Within r²SCAN+rVV10, orthorhombic BaSbSe2F (Pmn2_1) is found to have a formation energy from the elements of -1.92 eV atom⁻¹.

Imma SiB3(010) on I-42d CuGaS2(103), fit 2 was studied in r²SCAN+rVV10 with HSE06 band edges, where its valence band offset of SiB3 with respect to CuGaS2 equals 0.0686 eV and its conduction band offset of SiB3 with respect to CuGaS2 equals 0.0742 eV.